Simulation summary

rhombohedral Pb₂AgNaBr₆ (space group R3); r2SCAN+rVV10 shifted to the HSE06 gap; refractive index perpendicular to the c axis at 589 nm 2.19; refractive index nc at 589 nm 2.16
(110)-oriented tetragonal Sn₄Rh surface (space group I4₁/acd), 8.9 Å film; r2SCAN+D3(BJ)-ATM; γ_surf 0.85 J/m2
Ta2VSe6 (space group C2/m), share: 15; HSE06 with 15% exact exchange; band gap calculated using HSE06 with 15% Hartree–Fock exchange 0.13 eV
orthorhombic Mg₂SrO₃ (space group Immm), at 300 K; r2SCAN meta-GGA; grain-interior phonon thermal conductivity parallel to a at 100 nm grain size 8.4 W m-1 K-1; lattice thermal conductivity along the b axis within a single 100 nm grain 8.6 W m-1 K-1; intragrain lattice thermal conductivity along c for a grain size of 100 nm 5.1 W m-1 K-1
monoclinic InLi₄AsO₆ (space group C2), F-for-O substitution (F_O), site 4c at 0.22 0.01 0.73; HSE06 hybrid DFT; (+1/-1) CTL above the VBM 3.65 eV; (+1/-1) CTL below the CBM 1.24 eV
orthorhombic RuYH₅ (space group Immm); r2SCAN meta-GGA; V/N 8.6 Å³/atom
Au2CuIn (space group Pmmn); r2SCAN meta-GGA; V/N 16.9 Å³/atom
orthorhombic Cu₂SiS₃ (space group Imm2); HSE06 + spin-orbit coupling; intrinsic a-axis thermopower at 600 K -389 uV/K; intrinsic a-axis thermopower at 900 K -320 uV/K; Seebeck coefficient along b at zero doping and T = 600 K -928 uV/K; Seebeck coefficient along b at zero doping and T = 900 K -593 uV/K; intrinsic Scc(600 K) 586 uV/K; intrinsic Scc(900 K) 425 uV/K
amorphous 67.5HfO₂·32.5Ta₂O₅; r2SCAN+rVV10 (remark: a learned potential made the glass); ρ 8.657 g/cm^3; modulus of elasticity 120.718 GPa; average cation coordination number 6.245; mean bond distance 2.054 Å; formation energy per atom (E_form) -3.364 eV atom⁻¹
B2 FeRh; r2SCAN meta-GGA; mass density 9.838 g/cm^3; mean nearest-neighbour (NN) spacing 2.591 Å; cell parameter a 2.992 Å; average Fe-site bond length (8 nearest neighbors) 2.591 Å; vs observed: a = 2.987 Å (CsCl, antiferromagnetic phase)
GaP₀.₆₈₇₅As₀.₃₁₂₅–In₀.₄₃₇₅Al₀.₁₂₅Ga₀.₄₃₇₅P heterointerface, coherently strained to (001)-oriented In₀.₄₃₇₅Ga₀.₅₆₂₅P; HSE06 + spin-orbit coupling; electron barrier from GaP0.6875As0.3125 into In0.4375Al0.125Ga0.4375P 0.120 eV; hole barrier from GaP0.6875As0.3125 into In0.4375Al0.125Ga0.4375P 0.332 eV; calculated energy gap of GaP0.6875As0.3125 1.712 eV; calculated energy gap of In₀.₄₃₇₅Al₀.₁₂₅Ga₀.₄₃₇₅P 2.165 eV
trigonal ZrSrTeO₆ (space group P312); r2SCAN meta-GGA; ε(0) 11.2